barium dioxide (C2/m, #12) / PET-OMAD-S+D3(BJ) (machine-learned potential) / cell volume: 94.57 Å³ / number of atoms in the cell: 6 / volume per atom: 15.76 Å³